First-principles data

ScSbSe3 (R3m) by rVV10 => unit-cell volume (hexagonal axes) 396.7 Å³, number of atoms in the cell 15, volume per atom 26.45 Å³
W$_2$MoSiC$_4$ (#156) by PBEsol => unit-cell volume (Z = 1) 95.66 Å³, volume per atom 11.96 Å³
gadolinium monosilicide (GdSi) (#62) by PBE0 => unit-cell volume 177.9 Å³, number of atoms in the cell 8
VZrSnSe$_6$ (#146) by rVV10 => unit-cell volume (hexagonal axes, 27 atoms) 677.9 Å³
GaUBr$_6$ (#12) by r²SCAN+rVV10 => unit-cell volume 545.0 Å³, number of formula units Z 2, volume per atom 34.06 Å³
α-CsCl (Pm-3m) by PBE+D3(BJ) => unit-cell volume 71.15 Å³, number of formula units Z 1, volume per atom 35.57 Å³
BST50 (BaSrTi$_2$O$_6$) (#123) by PET-OMat-S (machine-learned potential) => unit-cell volume (10 atoms) 126.9 Å³, volume per atom 12.69 Å³
In2AlGaTe4 (P1) by PBEsol => unit-cell volume 237.9 Å³, number of formula units Z 1
RuRhGa2 (P4/mmm) by PBE => unit-cell volume 55.58 Å³, number of atoms in the cell 4, volume per atom 13.89 Å³
PdNb$_2$S$_4$TeSe (#8) by HSE06+D3(BJ) => unit-cell volume (18 atoms) 348.9 Å³
GaB2NSb2 (P3m1) by r2SCAN => unit-cell volume 97.84 Å³, number of formula units Z 1
CaSn$_3$Se$_2$S$_2$ (#123) by PBEsol => unit-cell volume 198.6 Å³, number of atoms in the cell 8
Cd$_3$PbS$_2$Se$_2$ (#6) by PET-OMat-S (machine-learned potential) => unit-cell volume (8 atoms) 243.1 Å³
In2Al3As5 (I-4m2) by r²SCAN+D3(BJ)+SOC => unit-cell volume 492.6 Å³, number of atoms in the cell 20, volume per atom 24.63 Å³
HfTaSi (#62) by SevenNet-l3i5 (machine-learned potential) => unit-cell volume 212.7 Å³, number of formula units Z 4
Pb$_3$SiS$_8$ (#166) by PET-OMAD-S (machine-learned potential) => unit-cell volume (hexagonal axes, 36 atoms) 838.0 Å³
Sr$_6$CaLa$_7$ (#6) by WC => unit-cell volume (14 atoms) 564.0 Å³
In$_2$CO (#156) by PBEsol => unit-cell volume 65.37 Å³, number of atoms in the cell 4, volume per atom 16.34 Å³
La$_2$HfZrGe$_2$ (#71) by PET-OMat-S (machine-learned potential) => unit-cell volume 305.3 Å³, number of formula units Z 2
MnSb$_2$Se$_4$ (#12) by r²SCAN+rVV10 => unit-cell volume (Z = 4) 731.6 Å³
Li$_2$TiCrS$_4$ (#10) by MACE-MPA-0 (machine-learned potential) => unit-cell volume 129.9 Å³, number of formula units Z 1
NaSrAlH6 (F-43m) by r²SCANh => unit-cell volume (36 atoms) 402.7 Å³
beta-Sn (I41/amd) by LDA => unit-cell volume 104.2 Å³, number of atoms in the cell 4
Na$_2$TlPO$_4$ (#121) by MACE-MPA-0 (machine-learned potential) => unit-cell volume 243.7 Å³, number of atoms in the cell 16
K$_2$AgSb (#63) by LDA => unit-cell volume (16 atoms) 499.9 Å³, volume per atom 31.24 Å³
Y3InN (Pm-3m) by PET-OMat-S (machine-learned potential) => unit-cell volume 111.9 Å³, number of atoms in the cell 5
CuIr$_3$ (#221) by LDA => unit-cell volume 53.25 Å³, number of formula units Z 1, volume per atom 13.31 Å³
CdCuZn$_2$O$_4$ (#10) by r2SCAN => unit-cell volume (8 atoms) 85.65 Å³, volume per atom 10.71 Å³
Tl$_2$TiTa$_2$WO$_{11}$ (#15) by r2SCAN => unit-cell volume (68 atoms) 837.1 Å³
TiMoAlC (#164) by LDA => unit-cell volume (8 atoms) 104.6 Å³, volume per atom 13.07 Å³
SrPdZnGa$_2$ (#119) by r²SCAN+D3(BJ) => unit-cell volume 197.7 Å³, number of atoms in the cell 10
RbCuMnBr$_6$ (#5) by r²SCAN+U+rVV10 => unit-cell volume (Z = 2) 582.5 Å³